Simulation summary

[r2SCAN meta-GGA] Au3Cu (P63/mmc, #194): conventional cell volume = 129.4 Å³, number of formula units Z = 2
[DFT-LDA] AuK3O2 (Ibam, #72): conventional cell volume = 450.1 Å³, number of atoms in the cell = 24
[r2SCAN meta-GGA] AgNiZr4 (P4/mcc, #124): conventional cell volume = 238.3 Å³, number of formula units Z = 2
[MS2] NaAg3HfS4 (P-43m): conventional cell volume (Z = 1) = 224.7 Å³, volume per atom = 24.97 Å³
[HSE06 hybrid DFT] Ir9CdMg2 (Imm2, #44): conventional cell volume = 346.8 Å³, number of formula units Z = 2
[r2SCAN meta-GGA] GaMn22B6 (Imm2, #44): conventional cell volume (58 atoms) = 657.7 Å³, volume per atom = 11.34 Å³
[r2SCAN meta-GGA] GaCo4Mn2Ge (R-3m, #166): conventional cell volume (hexagonal axes) = 274.8 Å³, number of formula units Z = 3
[r²SCANh] wolframite-type TaScO4: conventional cell volume = 138.8 Å³, number of formula units Z = 2
[PET-OMAD-S (machine-learned potential)] stannite CuZn2GaSe4 (I-42m): conventional cell volume = 350.6 Å³, number of formula units Z = 2, volume per atom = 21.91 Å³
[DFT (PBEsol)] ZnMgCaSi2 (I-4m2, #119): conventional cell volume (Z = 2) = 191.3 Å³, volume per atom = 19.13 Å³
[DFT (PBEsol)] Li2H2SeO5 (P21): conventional cell volume (Z = 2) = 224.6 Å³
[revPBE] TaLiO3 (C2/m, #12): conventional cell volume = 257.2 Å³, number of formula units Z = 4